Ni2PtSb6 in P-31m
functional: DFT-r2SCAN
conventional cell volume: 198.5 Å³
number of atoms in the cell: 9

trigonal Ca1 I1 N1 Sr1 in P-3m1
functional: DFT-r2SCAN
volume of the unit cell: 199.5 Å³
number of formula units Z: 2
volume per atom: 24.93 Å³

rhombohedral Au1 O2 in R-3m
functional: r2SCAN+rVV10
conventional cell volume (hexagonal axes): 111.1 Å³
number of formula units Z: 3

orthorhombic In2 S1 Se1 in Pmn21
functional: DFT-r2SCAN
volume of the conventional unit cell: 211.0 Å³
number of formula units Z: 2
volume per atom: 26.37 Å³

VMoIr10 in Imm2
functional: DFT-r2SCAN
unit cell volume (24 atoms): 341.8 Å³
volume per atom: 14.24 Å³

trigonal Ca2 P2 Sr1 in P-3m1
functional: SevenNet-l3i5 (machine-learned potential)
unit cell volume (5 atoms): 143.9 Å³

monoclinic Cd1 Hg1 Se3 Te1 Zn2 in Cm
functional: Stillinger-Weber (force field)
unit-cell volume: 426.6 Å³
number of atoms in the cell: 16
volume per atom: 26.66 Å³

tetragonal Cr8 Hf2 Nb1 Ta1 in P-4m2
functional: MACE-MPA-0 (machine-learned potential)
conventional cell volume (12 atoms): 174.7 Å³

orthorhombic Mg1 Se4 Sn1 Sr1 in Fdd2
functional: revPBE
unit cell volume (Z = 32): 6953 Å³

hexagonal Al1 Cu1 Mg3 Rh1 Y3 in P-6
functional: DFT-r2SCAN
unit cell volume (9 atoms): 198.2 Å³

HfO2 in Pnma
functional: PET-OMAD-S (machine-learned potential)
unit-cell volume: 244.2 Å³
number of atoms in the cell: 12

hexagonal C1 Cr3 Ge3 Ni2 in P63/mcm
functional: DFT-PBE
unit-cell volume (Z = 2): 212.9 Å³

tetragonal Si1 Ti2 in I4/mcm
functional: r2SCAN-L
unit cell volume (12 atoms): 184.9 Å³
volume per atom: 15.41 Å³

monoclinic Ho1 Sb2 Se6 Tl3 in C2/m
functional: r2SCAN+rVV10
cell volume V: 678.2 Å³
number of atoms in the cell: 24

rhombohedral In2 Mg1 O6 Sn1 in R3
functional: PET-OMAD-S+D3(BJ) (machine-learned potential)
unit cell volume (hexagonal axes, 30 atoms): 353.4 Å³

zircon-type HfSiO4
functional: PET-OMAD-S (machine-learned potential)
unit cell volume: 257.2 Å³
number of formula units Z: 4

tetragonal Co1 Fe5 Rh2 in I4/mmm
functional: DFT-HSE06
unit cell volume: 205.7 Å³
number of formula units Z: 2

BaCaNi2Ru2Ge4 in C222
functional: vdW-DF3-opt1
unit cell volume: 366.8 Å³
number of formula units Z: 2

trigonal As6 B3 Ga2 Y1 in P3m1
functional: DFT (LDA)
conventional cell volume (12 atoms): 200.2 Å³

orthorhombic Br1 Cd1 Cl3 Na2 in Amm2
functional: DFT-PBEsol
volume of the conventional unit cell (14 atoms): 356.6 Å³
volume per atom: 25.47 Å³

cubic Ni4N
functional: DFT-PBEsol
unit cell volume: 49.73 Å³
number of atoms in the cell: 5

tetragonal Ag1 Au1 Ti1 in I4mm
functional: DFT (LDA)
volume of the conventional unit cell (6 atoms): 95.76 Å³

tetragonal Al2 Pt1 V1 in P4/mmm
functional: PET-OMAD-S (machine-learned potential)
unit cell volume (4 atoms): 56.28 Å³

cubic Pb4 Se3 Te1 in Pm-3m
functional: DFT (LDA)
cell volume (8 atoms): 226.2 Å³
volume per atom: 28.28 Å³